Calculated properties

We ran GGA-PBE on L12 Fe3Pt (Pm-3m, cubic) and found that its unit-cell volume is 52.21 Å³ and its number of atoms in the cell is 4.
We ran GGA-PBEsol on WNb2C3 (Amm2) and found that its unit cell volume is 131.6 Å³ and its number of atoms in the cell is 12.
We ran GGA-PBEsol on tetragonal MnPt3Ni12 (P4/mmm, tetragonal) and found that its volume of the conventional unit cell (16 atoms) is 183.4 Å³.
We ran TM on tetragonal MgAg2SiSe4 (I-42m, tetragonal) and found that its unit-cell volume (Z = 2) is 395.3 Å³ and its volume per atom is 24.70 Å³.
When rhombohedral BaPdC2O6 (R-3m, rhombohedral) is calculated with r²SCAN, the unit cell volume (hexagonal axes, 30 atoms) is 388.5 Å³ and the volume per atom is 12.95 Å³.
When tetragonal SrFI (P4/nmm, tetragonal) is calculated with WC, the cell volume is 156.1 Å³ and the number of atoms in the cell is 6.
We ran r²SCAN on orthorhombic Ba2TeO4 (Fmm2, orthorhombic) and found that its volume of the unit cell is 521.1 Å³, its number of formula units Z is 4 and its volume per atom is 18.61 Å³.
When trigonal NbVW (P3m1, trigonal) is calculated with GGA-PBEsol, the unit cell volume (Z = 1) is 46.06 Å³ and the volume per atom is 15.36 Å³.
We ran LC-ωPBE on cubic BaSrZrPdO6 (F-43m, cubic) and found that its unit cell volume (40 atoms) is 522.7 Å³.
When tetragonal LuTi2Ga4 (I4/mmm, tetragonal) is calculated with r²SCAN, the cell volume (Z = 2) is 240.1 Å³ and the volume per atom is 17.15 Å³.
When L12 MnPt3 is calculated with GGA-PBE, the volume of the unit cell is 60.56 Å³ and the number of formula units Z is 1.
When rhombohedral ZrSi3O8 (R3m, rhombohedral) is calculated with GGA-PBEsol, the unit cell volume (hexagonal axes) is 718.4 Å³ and the number of atoms in the cell is 36.
We ran r²SCAN+rVV10 on tetragonal BaGaSbF (P4/nmm, tetragonal) and found that its cell volume is 194.4 Å³ and its number of atoms in the cell is 8.
When orthorhombic KHS (Cmcm, orthorhombic) is calculated with GGA-PBEsol, the unit cell volume is 259.3 Å³ and the number of atoms in the cell is 12.
When hexagonal Ca5Rh9Si4 (P-6m2, hexagonal) is calculated with r²SCAN, the cell volume V (18 atoms) is 302.4 Å³.
We ran r²SCAN on hexagonal W3Co2Al3 (P-62m, hexagonal) and found that its volume of the unit cell (8 atoms) is 114.0 Å³ and its volume per atom is 14.25 Å³.
We ran r²SCAN+rVV10 on trigonal Sr2TeCl2 (P-3m1, trigonal) and found that its volume of the conventional unit cell (Z = 1) is 158.1 Å³.
We ran HSE12s on rhombohedral LaZnGa2 (R-3m, rhombohedral) and found that its conventional cell volume (hexagonal axes, 12 atoms) is 265.7 Å³ and its volume per atom is 22.14 Å³.
When tetragonal CuAlCl4 (I-4, tetragonal) is calculated with r²SCAN+D4+SOC (remark: doubtful: it relaxed to a cell whose proportions differ from the given one's by over 8%), the cell volume V is 285.0 Å³ and the number of formula units Z is 2.
We ran LDA on trigonal FePb2C6N6 (P-3, trigonal) and found that its unit cell volume is 228.7 Å³ and its number of atoms in the cell is 15.
We ran r²SCAN+rVV10 on KInBr3 (P-3) and found that its volume of the unit cell (20 atoms) is 667.6 Å³.
When Cs2MnCrS4 (C2) is calculated with r²SCAN+rVV10, the unit cell volume (16 atoms) is 475.7 Å³.
We ran rev-vdW-DF2 on trigonal CoAgNi (P3m1, trigonal) (remark: doubtful) and found that its cell volume is 38.96 Å³ and its number of formula units Z is 1.
We ran PET-OMat-S (machine-learned potential) on rhombohedral Be3ZnSTe3 (R3m, rhombohedral) and found that its cell volume (hexagonal axes) is 529.1 Å³ and its number of atoms in the cell is 24.